r2SCAN, harmonic, at constant volume gives UCoC2 (space group P4/nmm, tetragonal) a CV(298 K) from r2SCAN harmonic phonons of 77.2 J/(mol K).